Calculated properties

At the MACE-MPA-0 (machine-learned potential) level, Sc2InAlN4 (P2/m) shows a cell volume (8 atoms) of 88.30 Å³.
At the MACE-MPA-0 (machine-learned potential) level, La2Cu2ZnCd (P-3m1) shows a unit cell volume of 279.8 Å³ and a number of formula units Z of 2.
At the DFT (PBEsol) level, Hf2GaAl (Fm-3m) shows a unit cell volume of 291.1 Å³ and a number of formula units Z of 4.
At the r2SCAN meta-GGA level, ZnSnBi2 (I-42d) shows a unit-cell volume of 555.2 Å³ and a number of formula units Z of 4.
According to DFT (PBEsol), cubic LaAlO3 (Pm-3m) has a conventional cell volume of 53.63 Å³ and a number of atoms in the cell of 5.
According to HSE06+D3, C6H12N2PdS4 (P-1) has a cell volume V (25 atoms) of 285.9 Å³.
According to r2SCAN meta-GGA, Mg2SiO4 (magnesium orthosilicate) (I-42d) has a unit-cell volume (28 atoms) of 310.0 Å³ and a volume per atom of 11.07 Å³.
According to HSE06+D3(BJ), TiAs2O6F2 (P-3) has a unit cell volume (Z = 1) of 152.4 Å³.
According to r2SCAN meta-GGA, Cs2K2NiO4 (Cm) has a cell volume V of 380.6 Å³ and a number of atoms in the cell of 18.
According to r2SCAN meta-GGA, LaGeSb (Cmcm) has a volume of the conventional unit cell (12 atoms) of 328.7 Å³.
According to DFT (PBEsol), BaSn2 (P-3m1) has a cell volume V of 103.0 Å³ and a number of formula units Z of 1.
At the HSE06 hybrid DFT level, Mn2Ag5Ga (Pbam) (remark: not the ground state) shows a volume of the unit cell of 279.7 Å³ and a number of formula units Z of 2.